Simulation summary

| Crystal | Space group | Functional | Remark | Ba3CaSe4–Sr3CaSe4 mixing energy (Cmmm endmembers as reference) [meV/atom] |
|---|---|---|---|---|
| Ba2SrCaSe4 | Cmmm, #65 | SCAN | doubtful: it includes the strain energy of another functional's geometry | 37.73 |